Gd4SbSe3 in I4/mmm; r2SCAN+rVV10; volume of the unit cell: 414.7 Å³; number of formula units Z: 2
CoPtGe2Si2 in R-3m; MS-PBEl; volume of the unit cell (hexagonal axes): 273.2 Å³; number of formula units Z: 3
CsAgF2 in P4/nmm; r2SCAN+rVV10; volume of the unit cell: 164.4 Å³; number of formula units Z: 2
Hf4C3N in Pm-3m; r2SCAN; volume of the unit cell: 98.08 Å³; number of atoms in the cell: 8
Ca3SeC3 in P-6m2; PBEsol; volume of the unit cell (7 atoms): 129.3 Å³; volume per atom: 18.47 Å³
AgAlP2Se6 in C2; HSE06+D3; volume of the unit cell: 444.4 Å³; number of formula units Z: 2
K2TlPBr6 in No. 148; PBEsol; volume of the unit cell (hexagonal axes): 1042 Å³; number of atoms in the cell: 30; volume per atom: 34.74 Å³
Bi2Te2Se in No. 160; LDA; volume of the unit cell (hexagonal axes): 457.0 Å³; number of formula units Z: 3; volume per atom: 30.47 Å³